First-principles data

formula & space group & theory & remark & net spin moment [μ_B/atom] & experiment \\
\hline
monoclinic Ba2PuO2(PO4)2 & C2/m & r²SCAN+U & - & 0.13 & - \\
cubic erbium nickel arsenide (ErNiAs) & F-43m & PBEsol+U+SOC & - & 0.95 & - \\
hcp Gd & P63/mmc & PBE+D3 & in its own antiferromagnetic order & 0.00 & saturation moment per atom = 7.55 μB (0 K) \\
tetragonal titanium vanadium silicide (TiV5Si2) & P-4m2 & r²SCAN & the magnetic order is undecided & 0.27 & - \\